Computed values

YRh$_{5}$P$_{2}$ in Immm; r²SCAN; number of 4d electrons per yttrium atom in filled states: 1.9; band center ε_4d − E$_{F}$ of occupied Y states: -2.73 eV; number of 4d electrons per rhodium atom in filled states: 8.2; band center ε_4d − E$_{F}$ of occupied Rh states: -2.83 eV; number of 3p electrons per phosphorus atom in filled states: 3.4; band center ε_3p − E$_{F}$ of occupied P states: -5.44 eV
Cs$_{2}$MnO$_{4}$ (cesium manganate) in Pnma; r2SCAN+U; number of 5p electrons per cesium atom in filled states: 5.9; occupied Cs 5p band centre relative to the VBM: -7.61 eV; number of 3d electrons per manganese atom in filled states: 4.8; occupied Mn 3d band centre relative to the VBM: -5.05 eV; number of 2p electrons per oxygen atom in filled states: 4.8; occupied O 2p band centre relative to the VBM: -3.21 eV
HoPd3S4 in Pm-3n; r²SCAN; number of 5d electrons per holmium atom in filled states: 1.8; number of 4d electrons per palladium atom in filled states: 9.0; band center ε_4d − E$_{F}$ of occupied Pd states: -3.39 eV; number of 3p electrons per sulfur atom in filled states: 4.5; band center ε_3p − E$_{F}$ of occupied S states: -4.54 eV
CoRh$_{3}$Sb$_{4}$ in Pm; r²SCAN; number of 3d electrons per cobalt atom in filled states: 8.0; band center ε_3d − E$_{F}$ of occupied Co states: -1.79 eV; number of 4d electrons per rhodium atom in filled states: 8.5; band center ε_4d − E$_{F}$ of occupied Rh states: -2.86 eV; number of 5s electrons per antimony atom in filled states: 1.6; band center ε_5s − E$_{F}$ of occupied Sb states: -10.09 eV
SmOs$_{2}$ in P6$_{3}$/mmc; r²SCAN; number of 5d electrons per samarium atom in filled states: 2.3; band center ε_5d − E$_{F}$ of occupied Sm states: -2.71 eV; number of 5d electrons per osmium atom in filled states: 6.9; band center ε_5d − E$_{F}$ of occupied Os states: -2.86 eV
Na2Sr3CeO6 in C2/m; r²SCAN; number of 5d electrons per cerium atom in filled states: 1.5; occupied Ce 5d band centre relative to the VBM: -1.64 eV; number of 4f electrons per cerium atom in filled states: 0.9; occupied Ce 4f band centre relative to the VBM: -0.55 eV; number of 2p electrons per oxygen atom in filled states: 5.1; occupied O 2p band centre relative to the VBM: -0.89 eV
YNb$_{3}$Fe$_{8}$ in P3m1; r²SCAN; number of 4d electrons per yttrium atom in filled states: 2.5; band center ε_4d − E$_{F}$ of occupied Y states: -2.40 eV; number of 4d electrons per niobium atom in filled states: 4.3; band center ε_4d − E$_{F}$ of occupied Nb states: -2.25 eV; number of 3d electrons per iron atom in filled states: 6.7; band center ε_3d − E$_{F}$ of occupied Fe states: -2.60 eV
Nb$_{3}$ZnC$_{2}$ in P6$_{3}$/mmc; r²SCAN; number of 4d electrons per niobium atom in filled states: 4.1; band center ε_4d − E$_{F}$ of occupied Nb states: -3.39 eV; number of 3d electrons per zinc atom in filled states: 9.9; band center ε_3d − E$_{F}$ of occupied Zn states: -6.77 eV; number of 2p electrons per carbon atom in filled states: 3.2; band center ε_2p − E$_{F}$ of occupied C states: -4.65 eV
B2 MnNi in Pm$\bar{3}$m; r²SCAN; number of 3d electrons per manganese atom in filled states: 5.6; band center ε_3d − E$_{F}$ of occupied Mn states: -3.10 eV; number of 3d electrons per nickel atom in filled states: 8.8; band center ε_3d − E$_{F}$ of occupied Ni states: -2.92 eV
KCuPdS$_{5}$ in P2$_{1}$/m; r²SCAN; number of 3p electrons per sulfur atom in filled states: 4.4; occupied S 3p band centre relative to the VBM: -3.98 eV
Chevrel-phase TlMo$_{6}$Se$_{8}$; r²SCAN; number of 6s electrons per thallium atom in filled states: 1.9; band center ε_6s − E$_{F}$ of occupied Tl states: -4.79 eV; number of 6p electrons per thallium atom in filled states: 1.0; number of 4d electrons per molybdenum atom in filled states: 5.2; band center ε_4d − E$_{F}$ of occupied Mo states: -2.43 eV; number of 4p electrons per selenium atom in filled states: 4.4
Th3Ni2B2C3 in I4/mmm; r²SCAN; number of 6d electrons per thorium atom in filled states: 2.4; number of 5f electrons per thorium atom in filled states: 0.5; band center ε_5f − E$_{F}$ of occupied Th states: -2.23 eV; number of 3d electrons per nickel atom in filled states: 8.8; band center ε_3d − E$_{F}$ of occupied Ni states: -2.48 eV; number of 2p electrons per boron atom in filled states: 2.5
Rb$_{2}$CaZnAs$_{2}$ in Ibam; r2SCAN+rVV10; number of 4p electrons per rubidium atom in filled states: 6.0; occupied Rb 4p band centre relative to the VBM: -11.96 eV; number of 3d electrons per zinc atom in filled states: 10; occupied Zn 3d band centre relative to the VBM: -6.43 eV; number of 4s electrons per arsenic atom in filled states: 1.8; occupied As 4s band centre relative to the VBM: -9.55 eV
C10H12CuN2O8S2 in P21/c; r2SCAN+rVV10; number of 2p electrons per carbon atom in filled states: 2.8; occupied C 2p band centre relative to the VBM: -5.19 eV; number of 2p electrons per oxygen atom in filled states: 4.9; occupied O 2p band centre relative to the VBM: -3.66 eV; number of 3p electrons per sulfur atom in filled states: 1.5; occupied S 3p band centre relative to the VBM: -7.07 eV
Mn$_{2}$CrGe in F$\bar{4}$3m; r²SCAN; number of 3d electrons per manganese atom in filled states: 5.6; band center ε_3d − E$_{F}$ of occupied Mn states: -3.44 eV; number of 3d electrons per chromium atom in filled states: 5.1; band center ε_3d − E$_{F}$ of occupied Cr states: -2.41 eV; number of 4s electrons per germanium atom in filled states: 1.5; band center ε_4s − E$_{F}$ of occupied Ge states: -9.80 eV
Na$_{2}$Sn(PO$_{4}$)$_{2}$ in P$\bar{3}$; r²SCAN; number of 5s electrons per tin atom in filled states: 0.6; occupied Sn 5s band centre relative to the VBM: -7.98 eV; number of 5p electrons per tin atom in filled states: 0.9; occupied Sn 5p band centre relative to the VBM: -5.57 eV; number of 3p electrons per phosphorus atom in filled states: 1.1; occupied P 3p band centre relative to the VBM: -4.77 eV
SrBe$_{2}$N$_{2}$ in I4/mcm; r²SCAN; number of 2p electrons per nitrogen atom in filled states: 4.5; occupied N 2p band centre relative to the VBM: -2.06 eV
Zr$_{4}$AuAlN$_{2}$ in P$\bar{6}$m2; r²SCAN; number of 2p electrons per nitrogen atom in filled states: 4.0; band center ε_2p − E$_{F}$ of occupied N states: -5.16 eV
Ti$_{2}$Mn$_{3}$Ru in P6$_{3}$/mmc; r²SCAN; number of 3d electrons per titanium atom in filled states: 2.8; band center ε_3d − E$_{F}$ of occupied Ti states: -1.66 eV; number of 3d electrons per manganese atom in filled states: 5.8; band center ε_3d − E$_{F}$ of occupied Mn states: -2.51 eV; number of 4d electrons per ruthenium atom in filled states: 7.4; band center ε_4d − E$_{F}$ of occupied Ru states: -2.94 eV
La$_{5}$Au in Cm; r²SCAN; number of 5d electrons per lanthanum atom in filled states: 2.3; band center ε_5d − E$_{F}$ of occupied La states: -0.95 eV; number of 4f electrons per lanthanum atom in filled states: 0.1; band center ε_4f − E$_{F}$ of occupied La states: -0.78 eV; number of 5d electrons per gold atom in filled states: 9.5; band center ε_5d − E$_{F}$ of occupied Au states: -4.84 eV
La$_{3}$Ir$_{3}$Si in C2/m; r²SCAN; number of 5d electrons per lanthanum atom in filled states: 2.1; band center ε_5d − E$_{F}$ of occupied La states: -2.44 eV; number of 4f electrons per lanthanum atom in filled states: 0.2; band center ε_4f − E$_{F}$ of occupied La states: -1.91 eV; number of 5d electrons per iridium atom in filled states: 8.1; band center ε_5d − E$_{F}$ of occupied Ir states: -2.50 eV
Remeika phase Tb$_{3}$Co$_{4}$Sn$_{13}$; r²SCAN; number of 5p electrons per tin atom in filled states: 2.6; band center ε_5p − E$_{F}$ of occupied Sn states: -3.44 eV
HfAuGa in P$\bar{6}$m2; r²SCAN; number of 5d electrons per hafnium atom in filled states: 3.0; band center ε_5d − E$_{F}$ of occupied Hf states: -2.85 eV; number of 5d electrons per gold atom in filled states: 9.4; band center ε_5d − E$_{F}$ of occupied Au states: -5.88 eV; number of 4s electrons per gallium atom in filled states: 1.2; band center ε_4s − E$_{F}$ of occupied Ga states: -7.48 eV
D03 Cu$_{3}$Al; r²SCAN; number of 3d electrons per copper atom in filled states: 9.7; band center ε_3d − E$_{F}$ of occupied Cu states: -3.52 eV; number of 3p electrons per aluminum atom in filled states: 2.9; band center ε_3p − E$_{F}$ of occupied Al states: -3.94 eV
Li$_{7}$Ba$_{2}$ in R$\bar{3}$m; r²SCAN; number of 5p electrons per barium atom in filled states: 6.0; band center ε_5p − E$_{F}$ of occupied Ba states: -14.67 eV
CsSb$_{2}$ in C2/m; r2SCAN+rVV10; number of 5p electrons per cesium atom in filled states: 6.0; occupied Cs 5p band centre relative to the VBM: -9.61 eV; number of 5s electrons per antimony atom in filled states: 1.7; occupied Sb 5s band centre relative to the VBM: -9.07 eV; number of 5p electrons per antimony atom in filled states: 3.5; occupied Sb 5p band centre relative to the VBM: -2.44 eV
Hg$_{2}$CdTe$_{2}$S in Cmc2$_{1}$; r2SCAN+rVV10; number of 5d electrons per mercury atom in filled states: 10; occupied Hg 5d band centre relative to the VBM: -6.75 eV; number of 4d electrons per cadmium atom in filled states: 10; occupied Cd 4d band centre relative to the VBM: -8.42 eV; number of 5s electrons per tellurium atom in filled states: 1.9; occupied Te 5s band centre relative to the VBM: -11.04 eV
RbMnTiCl6 in C2/c; r2SCAN+U+rVV10; number of 4p electrons per rubidium atom in filled states: 6.0; occupied Rb 4p band centre relative to the VBM: -10.02 eV; number of 3d electrons per manganese atom in filled states: 5.2; occupied Mn 3d band centre relative to the VBM: -3.42 eV; number of 3d electrons per titanium atom in filled states: 2.4; occupied Ti 3d band centre relative to the VBM: -2.56 eV
Hf$_{2}$Nb$_{3}$Ge$_{4}$ in Pnma; r²SCAN; number of 4p electrons per germanium atom in filled states: 2.9; band center ε_4p − E$_{F}$ of occupied Ge states: -3.84 eV
Cs$_{3}$PuSb$_{2}$Te$_{6}$ in C2/m; r2SCAN+rVV10; number of 5p electrons per cesium atom in filled states: 6.0; occupied Cs 5p band centre relative to the VBM: -8.99 eV; number of 6d electrons per plutonium atom in filled states: 2.1; number of 5f electrons per plutonium atom in filled states: 5.3; occupied Pu 5f band centre relative to the VBM: -0.54 eV; number of 5s electrons per antimony atom in filled states: 2.0
FeRhIrPt in Pmmm; r²SCAN; number of 3d electrons per iron atom in filled states: 6.4; band center ε_3d − E$_{F}$ of occupied Fe states: -3.73 eV; number of 4d electrons per rhodium atom in filled states: 8.3; band center ε_4d − E$_{F}$ of occupied Rh states: -2.90 eV; number of 5d electrons per iridium atom in filled states: 8.0; band center ε_5d − E$_{F}$ of occupied Ir states: -3.11 eV
CH$_{3}$NdO$_{7}$S in P4$_{1}$; r2SCAN+rVV10; number of 3p electrons per sulfur atom in filled states: 1.2; occupied S 3p band centre relative to the VBM: -6.08 eV; number of 2p electrons per oxygen atom in filled states: 4.8; occupied O 2p band centre relative to the VBM: -2.96 eV